Simulation summary

| Crystal | Symmetry | Theory | States at Fermi level with spin-orbit coupling [per eV per atom] |
|---|---|---|---|
| ordered W0.25Mo0.75Te0.5Se0.5S | P3m1, No. 156 | r2SCAN+rVV10 | 0.06 |
| Ta8Nb2Pd | C2/m, No. 12 | DFT-r2SCAN | 0.86 |